{"formula": "Sr2ZnSbS5", "sg": "Cmc21", "xc": "r2SCAN meta-GGA", "states at the Fermi level per eV per atom of its element (Sr 4d)": 0.083, "states at the Fermi level per eV per atom of its element (Zn 3d)": 0.011, "states at the Fermi level per eV per atom of its element (Sb 5s)": 0.73, "states at the Fermi level per eV per atom of its element (Sb 5p)": 0.049, "states at the Fermi level per eV per atom of its element (S 3p)": 0.43}
{"formula": "Ba-Mg-In compound BaMgIn11", "sg": "C2/m", "xc": "r2SCAN meta-GGA", "states at the Fermi level per eV per atom of its element (Ba 5d)": 0.40, "states at the Fermi level per eV per atom of its element (In 5s)": 0.12, "states at the Fermi level per eV per atom of its element (In 5p)": 0.30}
{"formula": "Sr-Pt compound Sr4Pt", "sg": "Cmce", "xc": "r2SCAN+rVV10", "states at the Fermi level per eV per atom of its element (Sr 4d)": 0.55, "states at the Fermi level per eV per atom of its element (Pt 5d)": 0.037}
{"formula": "Ti-Mo-Pt compound Ti3MoPt", "sg": "Cmcm", "xc": "r2SCAN meta-GGA", "states at the Fermi level per eV per atom of its element (Ti 3d)": 0.66, "states at the Fermi level per eV per atom of its element (Mo 4d)": 0.33, "states at the Fermi level per eV per atom of its element (Pt 5d)": 0.10}
{"formula": "V5Si4 (vanadium silicide)", "sg": "P4_12_12", "xc": "r2SCAN meta-GGA", "states at the Fermi level per eV per atom of its element (V 3d)": 1.17, "states at the Fermi level per eV per atom of its element (Si 3p)": 0.078}
{"formula": "Cu4GaGe", "sg": "Imma", "xc": "r2SCAN meta-GGA", "states at the Fermi level per eV per atom of its element (Cu 3d)": 0.069, "states at the Fermi level per eV per atom of its element (Ga 4s)": 0.045, "states at the Fermi level per eV per atom of its element (Ga 4p)": 0.26, "states at the Fermi level per eV per atom of its element (Ge 4s)": 0.046, "states at the Fermi level per eV per atom of its element (Ge 4p)": 0.29}
{"formula": "Ba-Pd-Zn compound BaPd2Zn", "sg": "Pmmn", "xc": "r2SCAN meta-GGA", "states at the Fermi level per eV per atom of its element (Ba 5d)": 0.48, "states at the Fermi level per eV per atom of its element (Pd 4d)": 0.14, "states at the Fermi level per eV per atom of its element (Zn 3d)": 0.011}
{"formula": "Ca-Sc-Ga compound CaScGa2", "sg": "Amm2", "xc": "r2SCAN meta-GGA", "states at the Fermi level per eV per atom of its element (Ca 3d)": 0.23, "states at the Fermi level per eV per atom of its element (Sc 3d)": 0.71, "states at the Fermi level per eV per atom of its element (Ga 4s)": 0.008, "states at the Fermi level per eV per atom of its element (Ga 4p)": 0.35}